Calculated properties

CsSmMnSe3 [Cmcm] (at 300 K) was studied in r2SCAN+rVV10, where its κ-weighted median phonon group velocity for transport along the least conductive direction equals 1.1 km/s and its median lifetime of the phonons responsible for heat conduction along the hardest heat-flow direction equals 16 ps.
Within r²SCAN, Na2PtS2 [Cmc21] (at 300 K) is found to have a median heat-carrier speed in the most thermally conductive direction of 2.5 km/s and a κ-weighted median phonon lifetime for transport along the most conductive direction of 4.5 ps.
FeO5ScSr2 [Cmc2_1] (300 K) was studied in r2SCAN+U, where its median heat-carrier speed in the most thermally conductive direction equals 2.1 km/s and its κ-weighted median phonon lifetime for transport along the most conductive direction equals 3.9 ps.
Al5As3Se3 [Pmm2] (at 600 K) was studied in r²SCAN, where its κ-weighted median phonon group velocity for transport along the least conductive direction equals 1.6 km/s and its median lifetime of the phonons responsible for heat conduction along the hardest heat-flow direction equals 25 ps.
alpha-Na2O3Pt [C2/c] (300 K) was studied in r²SCAN, where its κ-weighted median phonon group velocity for transport along the least conductive direction equals 1.7 km/s and its median lifetime of the phonons responsible for heat conduction along the hardest heat-flow direction equals 16 ps.
La2OTe2 [Ibam] (at 300 K) was studied in r2SCAN+rVV10, where its κ-weighted median phonon group velocity for transport along the least conductive direction equals 1.3 km/s and its median lifetime of the phonons responsible for heat conduction along the hardest heat-flow direction equals 11 ps.
Within r²SCAN, Al5P3S3 [Pmm2] (600 K) is found to have a median heat-carrier speed in the most thermally conductive direction of 2.8 km/s and a κ-weighted median phonon lifetime for transport along the most conductive direction of 11 ps.
Within r²SCAN, InNTi2 MAX phase (600 K) is found to have a median heat-carrier speed in the most thermally conductive direction of 2.1 km/s and a κ-weighted median phonon lifetime for transport along the most conductive direction of 4.8 ps.
Within r2SCAN+rVV10, Cd3Mg2S4Te [I-4m2] (300 K) is found to have a median heat-carrier speed in the most thermally conductive direction of 1.5 km/s and a κ-weighted median phonon lifetime for transport along the most conductive direction of 12 ps.
Within r2SCAN+rVV10, AsMnSe4 [C2/m] (300 K) is found to have a median heat-carrier speed in the most thermally conductive direction of 2.1 km/s and a κ-weighted median phonon lifetime for transport along the most conductive direction of 16 ps.
B2BaBe2F2O6Zn [P-3] (600 K) was studied in r²SCAN, where its median heat-carrier speed in the most thermally conductive direction equals 2.4 km/s and its κ-weighted median phonon lifetime for transport along the most conductive direction equals 1.4 ps.
Within r2SCAN+rVV10, RbAlSe2 [Fddd] (at 300 K) is found to have a median heat-carrier speed in the most thermally conductive direction of 2.1 km/s and a κ-weighted median phonon lifetime for transport along the most conductive direction of 1.9 ps.
Within r2SCAN+U, MgMnO6Te [P312] (600 K) is found to have a κ-weighted median phonon group velocity for transport along the least conductive direction of 2.1 km/s and a median lifetime of the phonons responsible for heat conduction along the hardest heat-flow direction of 4.9 ps.
alpha-magnesium chloride (300 K) was studied in r2SCAN+rVV10, where its κ-weighted median phonon group velocity for transport along the least conductive direction equals 1.9 km/s and its median lifetime of the phonons responsible for heat conduction along the hardest heat-flow direction equals 17 ps.
Within r2SCAN+rVV10, CsSmTe3Zn [Cmcm] (300 K) is found to have a median heat-carrier speed in the most thermally conductive direction of 1.2 km/s and a κ-weighted median phonon lifetime for transport along the most conductive direction of 11 ps.
Within r²SCAN, Na2Ge3P3 [C2/m] (at 300 K) is found to have a median heat-carrier speed in the most thermally conductive direction of 2.0 km/s and a κ-weighted median phonon lifetime for transport along the most conductive direction of 4.9 ps.